[DFT-PBEsol] NaIn₂GaI₄ (P2/m, no. 10), under uniaxial strain of +0.75% in the [001] direction: lowest optical phonon at the zone centre (negative if imaginary) = 22.50 cm⁻¹
[DFT-PBEsol] WNi₇ (Fm-3m, no. 225) (remark: doubtful): lowest optical phonon at the zone centre (negative if imaginary) = 96.85 cm⁻¹
[MACE-MPA-0 (machine-learned potential)] Y₃AgZn₂ (P4/mmm, no. 123): lowest optical phonon at the zone centre (negative if imaginary) = 67.21 cm⁻¹
[DFT-r2SCAN] Ba2AuO2Cl (R-3m), +1% biaxial strain in the (11-20) plane: lowest optical phonon at the zone centre (negative if imaginary) = 41.42 cm⁻¹, mean electronic relative permittivity = 3.460, long-wavelength refractive index (mean over directions) = 1.860
[PET-OMat-S+D3(BJ) (machine-learned potential)] Cu2O (Pn-3m), +1.5% shear strain between [110] and [001]: lowest optical phonon at the zone centre (negative if imaginary) = 45.70 cm⁻¹
[GFN1-xTB (tight binding)] ordered Si₀.₁Ge₀.₉ (I-4m2, no. 119), under uniaxial strain of +1.6% in the [110] direction: lowest optical phonon at the zone centre (negative if imaginary) = 50.17 cm⁻¹
[DFT-r2SCAN] α-copper gallium oxide, under uniaxial strain of -0.8% in the [0001] direction: lowest optical phonon at the zone centre (negative if imaginary) = 132.8 cm⁻¹, mean electronic relative permittivity = 5.450, long-wavelength refractive index (mean over directions) = 2.335, birefringence (extraordinary less ordinary index) = -0.315
[DFT-r2SCAN] YNi4Ge (Cmmm): lowest optical phonon at the zone centre (negative if imaginary) = 108.0 cm⁻¹
[DFT-r2SCAN] HfNbCr4 (F-43m): lowest optical phonon at the zone centre (negative if imaginary) = 175.2 cm⁻¹
[DFT-HSE06] CsRbH2S2 (Pm), -0.75% biaxial strain in the (100) plane: lowest optical phonon at the zone centre (negative if imaginary) = 29.57 cm⁻¹
[MACE-MPA-0 (machine-learned potential)] Ti₂Bi₅O₁₂ (C2/m, no. 12): lowest optical phonon at the zone centre (negative if imaginary) = -40.29 cm⁻¹
[HISS] Ba₂Au₄InSi₃ (P-4m2, no. 115): lowest optical phonon at the zone centre (negative if imaginary) = 41.59 cm⁻¹
[DFT-HSE06] GaAlBSb₃ (Imm2, no. 44): lowest optical phonon at the zone centre (negative if imaginary) = 59.75 cm⁻¹
[DFT-r2SCAN] Cu₂CdSiSSe₃ (Cm, no. 8): lowest optical phonon at the zone centre (negative if imaginary) = 49.71 cm⁻¹
[PET-OMat-S (machine-learned potential)] TiNb₂Al₉ (Fmmm, no. 69): lowest optical phonon at the zone centre (negative if imaginary) = 117.2 cm⁻¹
[DFT-r2SCAN] scheelite SrWO4 (I41/a), +0.8% uniaxial strain along [110]: lowest optical phonon at the zone centre (negative if imaginary) = 75.73 cm⁻¹, mean electronic relative permittivity = 3.338, long-wavelength refractive index (mean over directions) = 1.827 [lab value: unstrained SrWO4 (scheelite, I41/a): refractive index = 1.9157 (single crystal, at 435.8 nm, along c, minimum deviation prism)]
[MACE-MPA-0 (machine-learned potential)] CsPbInCl₆ (P312, no. 149): lowest optical phonon at the zone centre (negative if imaginary) = 28.26 cm⁻¹
[PET-OMAD-S+D3(BJ) (machine-learned potential)] beta-mercuric sulfide, +2% (001) biaxial strain: lowest optical phonon at the zone centre (negative if imaginary) = 168.0 cm⁻¹
[DFT-HSE06] AsTe (I4/mmm, no. 139): lowest optical phonon at the zone centre (negative if imaginary) = -32.06 cm⁻¹
[PET-OMAD-S (machine-learned potential)] rubidium tribromide (P-1, no. 2): lowest optical phonon at the zone centre (negative if imaginary) = 21.43 cm⁻¹
[SevenNet-l3i5+D3(BJ) (machine-learned potential)] sulphur trioxide (P2₁/c, no. 14), +1.5% (001) biaxial strain: lowest optical phonon at the zone centre (negative if imaginary) = 33.72 cm⁻¹
[r2SCAN+rVV10] PtTa2S3Se3 (P3m1): lowest optical phonon at the zone centre (negative if imaginary) = 18.99 cm⁻¹
[DFT (LDA)] La₂ZnAl₃ (R-3m, no. 166): lowest optical phonon at the zone centre (negative if imaginary) = 108.6 cm⁻¹
[DFT-HSE06] TaSi₂C₃ (P3m1, no. 156): lowest optical phonon at the zone centre (negative if imaginary) = 83.49 cm⁻¹